Calculated properties

Task: estimate the r²SCAN result for La5IrIn in P4/mmm, No. 123.
Answer: computed E_g^SOC 0.00 eV